Simulation summary

Rh₂PdGe₂ [P4/mbm] by r²SCAN → width of hyperbolic range 0.00 eV, mean interband ε2 from 800 to 2500 nm 32
Ca₂GaAl₃ [R3̄m] by r²SCAN → width of hyperbolic range 0.00 eV, mean interband ε2 from 800 to 2500 nm 33
Hf₁₂Al₃Sn [P4/mmm] by r²SCAN → width of hyperbolic range 0.00 eV, mean interband ε2 from 800 to 2500 nm 50
PdSn [P6₃/mmc] by r²SCAN → width of hyperbolic range 0.07 eV, mean interband ε2 from 800 to 2500 nm 20
FeRh₈ [I4/mmm] by r²SCAN → width of hyperbolic range 0.00 eV, mean interband ε2 from 800 to 2500 nm 107
SrPd₃Bi₂ [C2/m] by r²SCAN → width of hyperbolic range 0.00 eV, mean interband ε2 from 800 to 2500 nm 29
Ca2Pd3CuSn4 [P-4m2] by r²SCAN → width of hyperbolic range 0.00 eV, mean interband ε2 from 800 to 2500 nm 32
CuAg₈ [Immm] by r²SCAN → width of hyperbolic range 0.00 eV, mean interband ε2 from 800 to 2500 nm 1.0
LaPt₃Ge₂ [P6₃/mmc] by r²SCAN → width of hyperbolic range 0.00 eV, mean interband ε2 from 800 to 2500 nm 32
Ca₃Cu₄Ge₄ [Immm] by r²SCAN → width of hyperbolic range 0.00 eV, mean interband ε2 from 800 to 2500 nm 26
Sr₂Rh₃CuSb₄ [P4̄m2] by r²SCAN → width of hyperbolic range 0.00 eV, mean interband ε2 from 800 to 2500 nm 28
V4AuC2S [P-6m2] by r²SCAN → width of hyperbolic range 0.00 eV, mean interband ε2 from 800 to 2500 nm 51
La6Ru2Zn [C2/m] by r²SCAN → width of hyperbolic range 0.00 eV, mean interband ε2 from 800 to 2500 nm 47
Mg₃NiRh₂Sn₃ [P6̄2m] by r²SCAN → width of hyperbolic range 0.00 eV, mean interband ε2 from 800 to 2500 nm 47
Ti₄CBi₂N [P3̄m1] by r²SCAN → width of hyperbolic range 0.00 eV, mean interband ε2 from 800 to 2500 nm 35
Y₄TeSe₂S [P2/m] by r²SCAN → width of hyperbolic range 0.69 eV, mean interband ε2 from 800 to 2500 nm 23